Li4CrMn2P3 (space group Cmme, No. 67); DFT-r2SCAN; crystal density: 3.15 g/cm^3; E_hull (compound itself excluded from the hull): 24 meV atom⁻¹; cohesive energy E_c: 3.33 eV/atom
Li2PtH2 (space group I4/mmm, No. 139); DFT-r2SCAN; ΔE_f: -0.5 eV/atom